DFT results

| Crystal | Symmetry | Case | Functional | Remark | Result | observed |
|---|---|---|---|---|---|---|
| orthorhombic ZrPbO3 | - | - | r²SCAN | - | mean force-constant self-term for Pb 95 N/m; mean force-constant self-term for Zr 315 N/m; mean force-constant self-term for O 151 N/m | - |
| CaScPt2Ga | I-4m2 | - | r²SCAN | - | L* value 70; a* -3; b* 4; colour coordinate C* (CIELAB) 5 | - |
| YNa3F7 | #8 | - | r²SCAN | - | D(EF) 0.065 per eV per atom | - |
| NaAsS2 | #14 | - | r²SCAN | - | ν of the strongest IR band 263 1/cm; maximum IR mode intensity 314 km/mol; total infrared intensity 983 km/mol; highest LO frequency of the IR-active modes 430 1/cm | - |
| FeAl3Si2 (001)/MgO (100) junction | - | - | r²SCAN+rVV10 | - | shortest interatomic distance across the interface 1.97 Å; interface dipole (ID) 2.07 eV | - |
| Ga2InGe3 | #156 | - | r²SCAN | - | energy relative to competing phases 25 meV/atom; cohesion energy 3.26 eV per atom | - |
| MgSr2P2 | #36 | - | r²SCAN with spin–orbit coupling | - | undoped thermopower S at 900 K with relaxation time inversely proportional to the DOS -830 μV K⁻¹ | - |
| NaH3Se2O6 | #14 | r2SCAN-optimized structure | QSGW with the vertex | - | calculated minimum direct band gap 8.46 eV | optical gap 4.9 eV (single crystal, 298 K, approximate value, optical absorption edge) |
| CuPd2Ba2 | #71 | - | r²SCAN | - | average atomic basin volume of barium from Bader analysis 27.3 Å3; average atomic basin volume of palladium from Bader analysis 25.8 Å3; average atomic basin volume of copper from Bader analysis 21.5 Å3 | - |
| (110)-oriented Pb2HgBr4 surface | #12 | 12.7 Å thick film | optPBE-vdW | - | calculated bandgap energy 2.06 eV | - |
| Sn3CoTe | #4 | - | r²SCAN+rVV10 | - | plasma frequency 2.34 eV; √⟨v_F²⟩ 3.41 ×10⁵ m/s; resistivity–mean free path product (ρλ) 37.6 ×10⁻¹⁶ Ω m²; ωp,min 1.10 eV; maximum plasma frequency 3.42 eV; product of bulk resistivity and mean free path (ρ0λ) along the optimal axis 20.6 ×10⁻¹⁶ Ω m² | - |
| U2N2S | #164 | - | PBEsol | - | enthalpy of formation -1.60 eV per atom | - |
| Cs2Se2 | #55 | - | r²SCAN+rVV10 shifted to the HSE06 gap | - | calculated excess of the optical onset over the energy gap 0.40 eV; threshold energy for direct absorption of 10 per micrometer 2.89 eV; direct absorption coefficient at 589 nm 0.00 per μm; ideal solar cell efficiency for a 0.5 μm thick absorber with direct absorption only 8.9 % | - |
| In3Se2 | #166 | - | rev-vdW-DF2 | - | enthalpy of formation -0.40 eV per atom | - |
| NbZrTe3 | #12 | - | r²SCAN+rVV10 | - | closest Nb–Te contact distance 2.77 Å; closest Zr–Te contact distance 2.93 Å | - |
| Cd5MgS6 | #8 | - | PBEsol | without LO-TO splitting | highest-frequency Γ mode without LO–TO splitting 335 1/cm | - |
| As2TeSe2 | Pmn21 | - | r²SCAN | - | shear modulus of elasticity 6 GPa; elastic modulus (E) 16 GPa | - |
| Ge2BrF4 | #5 | - | r²SCAN+rVV10 shifted to the HSE06 gap | - | threshold energy for direct absorption of 1 per micrometer 4.84 eV; calculated excess of the optical onset over the energy gap 0.37 eV; threshold energy for direct absorption of 10 per micrometer 5.45 eV; direct absorption coefficient at 589 nm 0.00 per μm; ideal solar cell efficiency for a 0.5 μm thick absorber with direct absorption only 0.0 % | - |
| CuNa6Cl8 | #139 | - | HSE06 | - | calculated minimum direct band gap 2.48 eV | - |
| Zn12Mg5Sr2 | #166 | - | r²SCAN | - | shear modulus of elasticity 32.9 GPa; elastic modulus (E) 81.1 GPa; Poisson's ratio 0.23; D_calc 5.05 g/cm³; bulk modulus B 50.3 GPa; AU 0.19 | - |
| InScFr2I6 | #225 | - | PBEsol | doubtful | conduction-band effective mass 0.93 m0 | - |
| CoNiLa3SrO8 | #6 | - | r²SCAN+U | - | critical temperature for antiferromagnetic order 90 K; magnetic transition temperature from mean-field theory (MFT) 319 K; Weiss temperature 316 K; spin-wave bandwidth 201 meV | - |
| Sr4GeTe5 | #79 | - | r²SCAN+rVV10 and r²SCAN | - | maximum longitudinal piezoelectric stress coefficient 0.57 C/m2; maximum d33 over all directions 20.9 pC/N; maximum shear piezoelectric charge constant 52.8 pC/N; magnitude of the piezoelectric charge constant under hydrostatic pressure 2.8 pC/N; longitudinal piezoelectric g constant maximised over direction 77.1 mV m/N; maximum piezoelectric coupling k² for the thickness mode 2.3 % | - |
| C14H24AuKN2O6S2 | #2 | - | r²SCAN+rVV10 | - | elastic modulus c24 2.4 GPa; elastic modulus c25 -0.4 GPa; elastic modulus c26 2.1 GPa; elastic modulus c34 1.4 GPa; elastic modulus c35 -1.8 GPa; elastic modulus c36 -1.0 GPa | - |